DFT results

Compound	Symmetry	System	Theory	Remark	Result
SrAg2SiSeS3	P1	-	r2SCAN	signs depend on the cell's orientation	electrons' part of the Pockels coefficient (r22) 0.54 pm/V; electrons' part of the Pockels coefficient (r11) 0.78 pm/V; electrons' part of the Pockels coefficient (r53) -0.14 pm/V; electrons' part of the Pockels coefficient (r32) -0.29 pm/V; electrons' part of the Pockels coefficient (r43) -0.28 pm/V; electrons' part of the Pockels coefficient (r21) -0.03 pm/V
Ag$_{6}$BaF$_{12}$	R-3m	(10-11) surface, half a layer of BaF$_{2}$ termination above F	r2SCAN	-	work function 5.91 eV
AuPd$_{5}$Nb$_{6}$	Immm	-	r2SCAN	-	width of hyperbolic range 0.00 eV; mean interband ε2 from 800 to 2500 nm 47
P63mc MgTe(10-10) on Pnma GeSe(100)	-	-	r²SCAN+rVV10	-	work of separation 0.375 J/m²; shortest distance across 2.84 Å; interface dipole 0.520 eV